r²SCAN+U+rVV10 gives CrSbO$_{2}$F$_{6}$ in No. 2 an absolute local spin moment on Cr including SOC of 0.80 μ_B.
r²SCAN+U gives orthorhombic UMoO₄ in No. 65 an absolute local spin moment on U including SOC of 0.92 μ_B, an absolute local spin moment on Mo including SOC of 1.74 μ_B and a net spin moment with SOC of 3.93 μB per formula unit.
r²SCAN+rVV10 predicts that Bi$_{3}$GdO$_{4}$Br$_{4}$ in No. 99 has an absolute local spin moment on Gd including SOC of 6.83 μ_B.
r2SCAN predicts that Ir$_{2}$CoNb in No. 63 has an absolute local spin moment on Co including SOC of 1.41 μ_B.
r2SCAN gives PtPd$_{2}$Ni in No. 123 an absolute local spin moment on Ni including SOC of 0.98 μ_B, an absolute local spin moment on Pd including SOC of 0.28 μ_B, an absolute local spin moment on Pt including SOC of 0.33 μ_B and a net spin moment with SOC of 1.75 μB per formula unit.
r2SCAN predicts that MgSr$_{2}$SbO$_{6}$ in No. 148 has an absolute local spin moment on O including SOC of 0.16 μ_B and a net spin moment with SOC of 1.00 μB per formula unit.
r²SCAN+U predicts that PuYK$_{2}$O$_{6}$ in No. 225 has an absolute local spin moment on Pu including SOC of 1.13 μ_B.
r²SCAN+U gives CrK$_{2}$FrO$_{4}$ in No. 121 an absolute local spin moment on Cr including SOC of 0.78 μ_B and a net spin moment with SOC of 1.00 μB per formula unit.